Calculated properties

SrCoGa6 in P4/mmm by r2SCAN -> energy above the hull (EAH) 60 meV atom⁻¹, cohesive energy per atom 3.26 eV atom⁻¹, density of states at the Fermi energy 0.39 per eV per atom, unrenormalised electronic heat capacity coefficient 7.28 mJ/(mol K²), ρ 6.44 g/cm^3